Simulation summary

La2Rh2Ga (space group Immm) by r²SCAN → distance to the convex hull 29 meV atom⁻¹, E_coh 5.14 eV per atom, Fermi-level density of states 0.68 per eV per atom, unenhanced Sommerfeld coefficient γ 8.00 mJ/(mol K²), theoretical density 8.33 g/cm³